| Formula | Symmetry | Functional | Unit-cell volume [Å³] | Number of atoms in the cell | Volume per atom [Å³] |
|---|---|---|---|---|---|
| ordered Mg0.75Hg0.25Te | P-43m, No. 215 | r2SCAN+D3(BJ) | 268.2 | 8 | 33.52 |